crystal & space group & method & result \\
\hline
Pt$_{3}$SSe$_{5}$ & P3m1 & optB88-vdW & calculated E$_{g}$ 0.00 eV \\
Sr6Au5As & Immm & DFT-r2SCAN & Sr-4d N(E$_{F}$) per eV per Sr atom 0.57; Au-5d N(E$_{F}$) per eV per Au atom 0.033; As-4s N(E$_{F}$) per eV per As atom 0.018; As-4p N(E$_{F}$) per eV per As atom 0.20 \\
Ba2CaGa2As4 & C2/m & r2SCAN+rVV10 & centre of gravity of the occupied As 4s states with respect to the top of the valence band -10.24 eV; As 4p electron count per atom (filled states) 4.3; centre of gravity of the occupied As 4p states with respect to the top of the valence band -2.20 eV \\
Ti$_{3}$Ir$_{2}$PdGaAl$_{2}$ & Amm2 & DFT-r2SCAN & cell volume per atom 15.2 Å^3/atom \\